DFT results

| Crystal | Symmetry | Functional | Result |
|---|---|---|---|
| Ge2SSe | R-3m | r2SCAN | volume of the conventional unit cell (hexagonal axes) 250.4 Å³; number of formula units Z 3; volume per atom 20.86 Å³ |
| Hf3Co2Si3 | Cmcm | SevenNet-0 (machine-learned potential) | cell volume V (Z = 4) 487.4 Å³; volume per atom 15.23 Å³ |
| InAlO2 | Pna21 | r²SCAN+rVV10 | cell volume 253.9 Å³; number of atoms in the cell 16 |
| C10H10N4O3 | #5 | r²SCAN+rVV10 | unit cell volume (108 atoms) 964.4 Å³ |